Calculated properties

crystal & space group & functional & result \\
\hline
cubic InNi21B20 & No. 221 & DFT-r2SCAN & Ni 3d partial density of states at the Fermi level per eV per Ni atom 0.58; In 5s partial density of states at the Fermi level per eV per In atom 0.17; In 5p partial density of states at the Fermi level per eV per In atom 0.032; B 2p partial density of states at the Fermi level per eV per B atom 0.19 \\
tetragonal Zn3Au4Sc & No. 123 & DFT-r2SCAN & Sc 3d partial density of states at the Fermi level per eV per Sc atom 0.85; Au 5d partial density of states at the Fermi level per eV per Au atom 0.071; Zn 3d partial density of states at the Fermi level per eV per Zn atom 0.005 \\
tetragonal AuAgPdFe & No. 99 & DFT-r2SCAN & Fe 3d partial density of states at the Fermi level per eV per Fe atom 1.06; Pd 4d partial density of states at the Fermi level per eV per Pd atom 0.27; Ag 4d partial density of states at the Fermi level per eV per Ag atom 0.051; Au 5d partial density of states at the Fermi level per eV per Au atom 0.10 \\
3R-tantalum carbosulfide & - & r2SCAN+rVV10 & Ta 5d partial density of states at the Fermi level per eV per Ta atom 0.38; C 2p partial density of states at the Fermi level per eV per C atom 0.12; S 3p partial density of states at the Fermi level per eV per S atom 0.23 \\
NbMo & Cmmm & DFT-r2SCAN & Nb 4d partial density of states at the Fermi level per eV per Nb atom 0.50; Mo 4d partial density of states at the Fermi level per eV per Mo atom 0.46 \\
Sc2AsO2 & I4/mmm & DFT-r2SCAN & As 4s partial density of states at the Fermi level per eV per As atom 0.015; As 4p partial density of states at the Fermi level per eV per As atom 0.47; Sc 3d partial density of states at the Fermi level per eV per Sc atom 0.051; O 2p partial density of states at the Fermi level per eV per O atom 0.011 \\
tetragonal RhNiScSi2 & No. 119 & DFT-r2SCAN & Sc 3d partial density of states at the Fermi level per eV per Sc atom 0.79; Ni 3d partial density of states at the Fermi level per eV per Ni atom 0.63; Rh 4d partial density of states at the Fermi level per eV per Rh atom 0.60; Si 3p partial density of states at the Fermi level per eV per Si atom 0.30 \\
hexagonal Al6Cu4Sr & No. 187 & DFT-r2SCAN & Sr 4d partial density of states at the Fermi level per eV per Sr atom 0.33; Cu 3d partial density of states at the Fermi level per eV per Cu atom 0.057; Al 3p partial density of states at the Fermi level per eV per Al atom 0.23 \\
Hf2NiPdCu2Ga2 & P-4m2 & DFT-r2SCAN & Hf 5d partial density of states at the Fermi level per eV per Hf atom 0.59; Ni 3d partial density of states at the Fermi level per eV per Ni atom 0.40; Pd 4d partial density of states at the Fermi level per eV per Pd atom 0.15; Cu 3d partial density of states at the Fermi level per eV per Cu atom 0.12; Ga 4s partial density of states at the Fermi level per eV per Ga atom 0.013; Ga 4p partial density of states at the Fermi level per eV per Ga atom 0.21 \\
LaPt2Sn2 & P21/m & DFT-r2SCAN & La 5d partial density of states at the Fermi level per eV per La atom 0.76; La 4f partial density of states at the Fermi level per eV per La atom 0.11; Pt 5d partial density of states at the Fermi level per eV per Pt atom 0.27; Sn 5s partial density of states at the Fermi level per eV per Sn atom 0.046; Sn 5p partial density of states at the Fermi level per eV per Sn atom 0.39 \\
rhombohedral SnZnRu2Sc4 & No. 166 & DFT-r2SCAN & Sc 3d partial density of states at the Fermi level per eV per Sc atom 0.47; Ru 4d partial density of states at the Fermi level per eV per Ru atom 0.41; Zn 3d partial density of states at the Fermi level per eV per Zn atom 0.011; Sn 5s partial density of states at the Fermi level per eV per Sn atom 0.045; Sn 5p partial density of states at the Fermi level per eV per Sn atom 0.13 \\
orthorhombic GaCa2Sr & No. 62 & DFT-r2SCAN & Sr 4d partial density of states at the Fermi level per eV per Sr atom 0.50; Ca 3d partial density of states at the Fermi level per eV per Ca atom 0.33; Ga 4s partial density of states at the Fermi level per eV per Ga atom 0.015; Ga 4p partial density of states at the Fermi level per eV per Ga atom 0.44 \\
monoclinic GaZn3Pt6 & No. 11 & DFT-r2SCAN & Pt 5d partial density of states at the Fermi level per eV per Pt atom 0.38; Zn 3d partial density of states at the Fermi level per eV per Zn atom 0.010; Ga 4s partial density of states at the Fermi level per eV per Ga atom 0.063; Ga 4p partial density of states at the Fermi level per eV per Ga atom 0.22 \\
orthorhombic In2Pt8Pd & No. 71 & DFT-r2SCAN & Pd 4d partial density of states at the Fermi level per eV per Pd atom 0.74; Pt 5d partial density of states at the Fermi level per eV per Pt atom 0.88; In 5s partial density of states at the Fermi level per eV per In atom 0.062; In 5p partial density of states at the Fermi level per eV per In atom 0.19 \\
orthorhombic Zn3Pt2 & No. 43 & DFT-r2SCAN & Pt 5d partial density of states at the Fermi level per eV per Pt atom 0.21; Zn 3d partial density of states at the Fermi level per eV per Zn atom 0.008 \\
hexagonal Pt3Mg4Sr2 & No. 189 & DFT-r2SCAN & Sr 4d partial density of states at the Fermi level per eV per Sr atom 0.36; Pt 5d partial density of states at the Fermi level per eV per Pt atom 0.11 \\